Simulation summary

[r²SCAN+SOC] SrMo2O4(AsO4)2 (P21/c), holes (remark: The holes are so heavy that they may hop rather than move in bands, which the calculation assumes): highest power factor over relaxation time (300 K) = 6.6 ×10¹⁰ W/(m K² s), highest power factor over relaxation time (600 K) = 7.0 ×10¹⁰ W/(m K² s)
[PBEsol] MgPb4S5 (R3m): formation energy = -0.53 eV/atom
[r²SCAN+rVV10] In2AsP (I-42d): net magnetic moment = 0.00 μB/atom
[r²SCAN] Ba3LaRh2O9 (P-3m1): log moment slope with log volume = 0.07, hydrostatic bulk modulus = 132 GPa
[r²SCAN+rVV10] F-43m ZnS(110) on Cc Cu2GeS3(010): work of separation = 1.31 J/m², shortest distance across = 2.28 Å, interface dipole = -0.469 eV
[r²SCAN] BaMg2IrIn (P4/mmm): net magnetic moment = 0.04 μB/atom
[HSE06] C7H12N12O4S (P-1): computed band gap = 3.55 eV
[r²SCAN+rVV10] cubic PdCu3(100) with a tetragonal ditungsten boride (101) overlayer: work of separation = 4.16 J/m², shortest distance across = 2.14 Å, contact potential = -0.50 eV
[r²SCAN] TiNbCAs (P6_3mc): elastic constant (C11) = 340 GPa, elastic constant (C12) = 108 GPa, elastic constant (C13) = 135 GPa, elastic constant (C33) = 364 GPa, elastic constant (C44) = 176 GPa
[r²SCAN] YAu4Ga (P2/m): electrons per atom (filled shells, Ga 4p) = 2.2, band centre from the Fermi level (filled shells, Ga 4p) = -4.30 eV
[r²SCAN] x-dicalcium silicate (P2_1/c), calculated at 300 K: frequency below which heat is carried in 100 nm grains (50%) = 63 cm-1, frequency below which heat is carried in 100 nm grains (90%) = 288 cm-1
[AM05] FrKAg2Te2 (P-3m1), S-for-Te substitution, sublattice concentration 1/8 (remark: doubtful: it includes the strain energy of another functional's geometry): substitution energy = 0.24 eV
[r²SCAN+rVV10] In3Sb (P6_3/mmc): absorption of a small sphere in water (400 to 700 nm) = 4.8 μm²/μm³, absorption of a small sphere in water (700 to 1350 nm) = 1.5 μm²/μm³
[r²SCAN+rVV10 with HSE06 band edges] CuAu-ordered InAlAs2 (P-4m2), interstitial As, in the growth that favours it most: formation energy with Fermi level at valence band top (charge +3) = 2.38 eV, formation energy with Fermi level at valence band top (charge +2) = 2.47 eV, formation energy with Fermi level at valence band top (charge +1) = 2.34 eV, formation energy with Fermi level at valence band top (charge 0) = 3.08 eV, formation energy with Fermi level at valence band top (charge -1) = 3.99 eV
[r²SCAN+rVV10] Sr2InN (P2_1/m): plasma frequency = 3.24 eV, rms Fermi velocity = 6.78 ×10⁵ m/s, resistivity times mean free path = 36.8 ×10⁻¹⁶ Ω m², lowest plasma frequency = 0.34 eV, highest plasma frequency = 4.40 eV, resistivity times mean free path along best axis = 20.9 ×10⁻¹⁶ Ω m²
[r²SCAN] LiNbO3-type ZnSnO3 (R3c): largest longitudinal e = 0.85 C/m², largest longitudinal d = 3.2 pC/N, largest shear d = 5.8 pC/N, size of hydrostatic d = 3.8 pC/N, largest longitudinal g = 22.9 mV m/N, largest thickness coupling k2 = 1.6 %